First-principles data

Within PBEsol+DMFT at 600 K with a fixed double counting, ScCo4Ge6 [R-3m] (double counting: fixed, bands: pbesol, kelvin: 600) is found to have a minimum of the magnetic-ion character at the VBM and at the CBM (DMFT, 0 if gapless or if the gap is set by a wide band) of 0.00 % and an electronic heat capacity coefficient by DMFT of 21.6 mJ/(mol K²).